[r2SCAN] B2 IrAl (Pm-3m): heat capacity C_p at room temperature = 45.4 J/(mol K), specific heat c at room temperature = 0.207 J/(g K), electronic heat capacity = 0.4 J/(mol K)
[r2SCAN] Ni₃Si (No. 221): heat capacity C_p at room temperature = 92.8 J/(mol K), specific heat c at room temperature = 0.454 J/(g K), electronic heat capacity = 1.2 J/(mol K)
[r2SCAN+rVV10] 1T-HfTe₂ (No. 164): heat capacity C_p at room temperature = 74.1 J/(mol K), specific heat c at room temperature = 0.171 J/(g K), electronic heat capacity = 0.3 J/(mol K)
[r2SCAN] Al₂Nb₃C (No. 213): heat capacity C_p at room temperature = 128.4 J/(mol K), specific heat c at room temperature = 0.372 J/(g K), electronic heat capacity = 1.2 J/(mol K)
[r2SCAN] tetragonal W₅Si₃: heat capacity C_p at room temperature = 183.2 J/(mol K), specific heat c at room temperature = 0.183 J/(g K), electronic heat capacity = 2.4 J/(mol K); vs expt.: heat capacity = 181.38 J/(mol K) (298.15 K)
[r2SCAN] ZrGe (Pnma): heat capacity C_p at room temperature = 47.8 J/(mol K), specific heat c at room temperature = 0.292 J/(g K), electronic heat capacity = 0.4 J/(mol K)
[r2SCAN] ZrGeSb (No. 129): heat capacity C_p at room temperature = 73.5 J/(mol K), specific heat c at room temperature = 0.257 J/(g K), electronic heat capacity = 0.6 J/(mol K)
[r2SCAN] Al₂Ru₂LaB (No. 123): heat capacity C_p at room temperature = 130.8 J/(mol K), specific heat c at room temperature = 0.323 J/(g K), electronic heat capacity = 1.2 J/(mol K)
[r2SCAN] Ru₃Mo (No. 194): heat capacity C_p at room temperature = 97.6 J/(mol K), specific heat c at room temperature = 0.244 J/(g K), electronic heat capacity = 2.8 J/(mol K)
[r2SCAN] Ni₃MgB₂ (No. 181): heat capacity C_p at room temperature = 122.4 J/(mol K), specific heat c at room temperature = 0.552 J/(g K), electronic heat capacity = 1.2 J/(mol K)
[r2SCAN+rVV10] 2H-NbSe₂: heat capacity C_p at room temperature = 71.4 J/(mol K), specific heat c at room temperature = 0.284 J/(g K), electronic heat capacity = 0.9 J/(mol K); vs expt.: heat capacity = 73.52 J/(mol K) (298.15 K)
[r2SCAN+rVV10] La₃Se₄ (No. 220): heat capacity C_p at room temperature = 178.5 J/(mol K), specific heat c at room temperature = 0.243 J/(g K), electronic heat capacity = 3.5 J/(mol K)